{"formula": "LuLiSTe", "sg": "P3m1", "xc": "MACE-MPA-0 (machine-learned potential)", "lowest zone-center optical phonon frequency (negative if imaginary) [cm^-1]": 77.10}
{"formula": "Zr3Co4Ge4", "sg": "Immm", "case": "-1.6% biaxial strain in the (001) plane", "xc": "r²SCAN", "lowest zone-center optical phonon frequency (negative if imaginary) [cm^-1]": 104.6}
{"formula": "Hg5MgS3Se3", "sg": "P3m1", "xc": "r²SCAN", "lowest zone-center optical phonon frequency (negative if imaginary) [cm^-1]": 15.82}
{"formula": "Al2Ru3Mo", "sg": "P4/mmm", "xc": "AM05", "lowest zone-center optical phonon frequency (negative if imaginary) [cm^-1]": 125.9}
{"formula": "Hf3SrBa2O9", "sg": "P-3m1", "xc": "GGA-PBEsol", "lowest zone-center optical phonon frequency (negative if imaginary) [cm^-1]": -92.45, "average ε_∞": 4.668, "mean long-wavelength refractive index": 2.160, "double refraction (n_e − n_o)": -0.001}
{"formula": "Ga2InB2As5", "sg": "R3m", "xc": "r²SCAN", "lowest zone-center optical phonon frequency (negative if imaginary) [cm^-1]": 38.78}
{"formula": "K2CsOCl", "sg": "P4/mbm", "xc": "GGA-PBEsol", "lowest zone-center optical phonon frequency (negative if imaginary) [cm^-1]": 23.05}
{"formula": "B3 magnesium selenide", "case": "+2.4% biaxial strain in the (111) plane", "xc": "GGA-PBEsol", "lowest zone-center optical phonon frequency (negative if imaginary) [cm^-1]": 257.9, "average ε_∞": 4.755, "mean long-wavelength refractive index": 2.180, "double refraction (n_e − n_o)": -0.007, "measured": "unstrained MgSe (halite type, Fm-3m): refractive index = 2.48 (at 589 nm); unstrained MgSe (rock-salt, Fm-3m): electronic permittivity = 5.95"}